{"formula": "iridium(III) bromide (IrBr3)", "sg": "C2/m", "xc": "r2SCAN+D3(BJ)", "unit-cell volume [Å³]": 422.0, "number of formula units Z": 4}
{"formula": "YFeB4", "sg": "Pbam", "xc": "PBE", "unit-cell volume [Å³]": 226.3, "number of formula units Z": 4}
{"formula": "K2LiBi", "sg": "Cmcm", "xc": "HSE06", "unit-cell volume (16 atoms) [Å³]": 600.7}
{"formula": "Al", "sg": "Fm-3m", "xc": "revPBE", "unit-cell volume [Å³]": 66.97, "number of atoms in the cell": 4}
{"formula": "Ge2Si", "sg": "P-3m1", "xc": "PBE", "unit-cell volume [Å³]": 136.1, "number of formula units Z": 2, "volume per atom [Å³]": 22.69}
{"formula": "BiTeTh", "sg": "P4/nmm", "xc": "r2SCAN+rVV10", "unit-cell volume [Å³]": 186.5, "number of atoms in the cell": 6}
{"formula": "SrHoCuS3", "sg": "Cmcm", "xc": "r2SCAN", "unit-cell volume (24 atoms) [Å³]": 517.2}
{"formula": "C3HfTa2", "sg": "Immm", "xc": "r2SCAN", "unit-cell volume [Å³]": 138.0, "number of atoms in the cell": 12, "volume per atom [Å³]": 11.50}
{"formula": "HfO6RuSr2", "sg": "P4/mbm", "xc": "SevenNet-0 (machine-learned potential)", "unit-cell volume (20 atoms) [Å³]": 264.4, "volume per atom [Å³]": 13.22}
{"formula": "CSi7", "sg": "P-43m", "xc": "MEAM (force field)", "unit-cell volume [Å³]": 140.7, "number of formula units Z": 1}
{"formula": "KLuO2", "sg": "R-3m", "xc": "r2SCAN", "unit-cell volume (hexagonal axes) [Å³]": 182.5, "number of atoms in the cell": 12}
{"formula": "FeNb5", "sg": "P4/mmm", "xc": "HSEsol", "unit-cell volume [Å³]": 99.84, "number of formula units Z": 1}
{"formula": "LiNbO3-type nickel titanate", "xc": "r2SCAN+U", "unit-cell volume (hexagonal axes, Z = 6) [Å³]": 303.3}
{"formula": "Cs3F5Pd", "sg": "Pnma", "xc": "r2SCAN+rVV10", "unit-cell volume (Z = 4) [Å³]": 861.8}
{"formula": "Ba3SSi", "sg": "Cmcm", "xc": "r2SCAN+rVV10", "unit-cell volume [Å³]": 756.0, "number of atoms in the cell": 20}
{"formula": "MgOSe", "sg": "P213", "xc": "r2SCAN", "unit-cell volume (Z = 4) [Å³]": 178.3}